## gadolinium gallium garnet (Gd₃Ga₅O₁₂)
BLYP results
Gd spin moment: 6.83 μ_B